Computed values

Within r2SCAN meta-GGA, the (110) surface of In2GeS (I-42d) (6.3 Å film) is found to have a specific surface energy of 0.5 J m-2.
Within r2SCAN meta-GGA, the (30-31) surface of ScIr3B2 (P6/mmm) (remark: perhaps lowered by a distortion) is found to have a specific surface energy of 2.0 J m-2.
Within r2SCAN+rVV10, the (100) surface of As2Se2S (C2/m) is found to have a specific surface energy of 0.2 J m-2.
The (100) surface of SrCrMn2F8 (Cmmm) (7.0 Å film) was studied in AM05 (remark: not the ground state; doubtful: it includes the strain energy of another functional's geometry), where its specific surface energy equals 0.4 J m-2.
Within r2SCAN meta-GGA, the (110) surface of Bi3Ni3O11 (Pn-3) is found to have a specific surface energy of 1.1 J m-2.
The (10-12) surface plane of Tm10In3Sb3 (No. 189) was studied in r2SCAN+rVV10, where its specific surface energy equals 1.3 J m-2.
The (001) surface of gamma''-NbNi3 (I4/mmm) (no spin) was studied in r2SCAN meta-GGA, where its specific surface energy equals 2.6 J m-2.
The (101) surface plane of YScPd (No. 62) (YPd termination above Y) was studied in r2SCAN meta-GGA, where its specific surface energy equals 1.3 J m-2.